Simulation summary

KIBr4 (I4/mcm) was studied in r²SCAN+rVV10, where its ρ equals 3.76 g/cc, its decomposition energy ΔEd (compound minus competing phases) equals -5 meV atom⁻¹ and its cohesive energy Ec equals 2.10 eV atom⁻¹. Cs2AuNbSe4 (Fddd) was studied in PBE, where its net magnetization equals 0.0 Bohr magnetons per atom. Within PBEsol, Sc2InN3 (I4/mmm) ((001) in-plane biaxial strain of +1.5%) is found to have a strain energy Es of 5.835 meV atom⁻¹ and a direction-averaged in-plane stress σip (positive for tension) of 5.330 GPa. Within r2SCAN, K2ZrSiO5 (Pnma) is found to have an E_f of -3.0 eV atom⁻¹. Mg8Pb3Ge (Pm-3m) was studied in PBEsol, where its modulus of rigidity (Hill average) equals 26.70 GPa, its isotropic Young's modulus in the Voigt–Reuss–Hill (VRH) scheme equals 66.05 GPa, its highest Γ-point phonon frequency of the simulation cell equals 286.6 cm⁻¹, its ΔE_mix vs. Fm-3m Mg2Pb and Fm-3m Mg2Ge equals 14.61 meV atom⁻¹, its VRH Poisson's ratio equals 0.237 and its speed of sound (longitudinal, polycrystalline) equals 3.982 km/s. Within r2SCAN, Ca2SbF4 (R-3m) is found to have a net magnetization of 0.0 Bohr magnetons per atom. Lu2PdN2 (P4/nmm) was studied in r2SCAN, where its cell volume per atom equals 14 A^3/atom. A nanosheet of TaVO5 (P21/m) (2-layer slab) was studied in PBE+D3(BJ), where its cleaving energy equals 0.4 J/m2. Fr2CeI4Br2 (I4/mmm) was studied in r²SCAN+rVV10, where its E_f equals -1.7 eV atom⁻¹. Within r2SCAN, strontium hexafluorogermanate (SrGeF6) (Pna21) is found to have a cell volume per atom of 14 A^3/atom. Within PBEsol, NiCuAl2 (P4/mmm) is found to have a bulk elastic modulus of 153 GPa. I3Cl (Pmmn) was studied in r²SCAN+rVV10 with independent particles and HSE06's gap, at 589 nm, where its refractive-index anisotropy Δn at 589 nm (when below the direct energy gap) equals 1.903 and its refractive index at 589 nm (for photon energies below the direct gap) equals 3.04. NbCu2Al (Fm-3m) was studied in PBEsol, where its C44 equals 74.70 GPa, its VRH Poisson's ratio equals 0.383, its speed of sound (longitudinal, polycrystalline) equals 5.468 km/s, its polycrystalline transverse sound velocity equals 2.385 km/s and its θD^el equals 334.5 K. BaHgO2 (R-3m) was studied in r²SCAN with independent particles and HSE06's gap, at long wavelengths, where its independent-particle birefringence Δn in the long-wavelength limit equals 0.292 and its index of refraction n(λ → ∞) at the independent-particle level equals 1.88. LiTaO2 (P63/mmc) was studied in r²SCANh, where its calculated band gap Eg equals 2.7 eV. Within r2SCAN, IrCuAl2 (P4/mmm) is found to have a basal-plane ρλ of 17.29 10⁻¹⁶ Ω m² and a ρλ product along [001] of 8.664 10⁻¹⁶ Ω m². Within HSE06, ordered SrTe0.5S0.5 (R-3m) is found to have a calculated lowest direct bandgap of 3.13 eV. TiRuAl2 (F-43m) was studied in r2SCAN, where its conduction-band effective mass equals 0.44 m_0. Within r²SCAN+rVV10, KNaPdO2 (Imm2) is found to have a ρ of 4.60 g/cc, a decomposition energy ΔEd (compound minus competing phases) of 55 meV atom⁻¹ and a cohesive energy Ec of 3.63 eV atom⁻¹. double perovskite Sr2NiUO6 was studied in r²SCAN+U, where its net magnetization equals 0.0 Bohr magnetons per atom. ZrWC2 (P-6m2) was studied in PET-OMat-S (machine-learned potential), where its modulus of rigidity (Hill average) equals 136.2 GPa, its isotropic Young's modulus in the Voigt–Reuss–Hill (VRH) scheme equals 349.4 GPa, its C11 equals 475.2 GPa, its C12 equals 160.7 GPa, its C13 equals 168.6 GPa and its C33 equals 457.9 GPa. Within HSE06, anhydrous zinc sulfate (ZnSO4) (Cmcm) is found to have a calculated lowest direct bandgap of 6.41 eV. gallium(III) phosphide (GaP) (R-3m) (under biaxial strain of -2.4% in the (10-10) plane, other dimensions fixed) was studied in PBE (remark: doubtful), where its static εr equals 13. In the lab, unstrained GaP (cubic, F-43m) shows a static permittivity of 11.1. Within G0W0@r²SCAN, GaAl2AsS3 (Cm) (start: r²SCAN) is found to have a smallest vertical quasi-particle gap at the G₀W₀ level with an r²SCAN reference of 2.84 eV and a r2SCAN-based G0W0 direct–fundamental gap difference of 0.15 eV.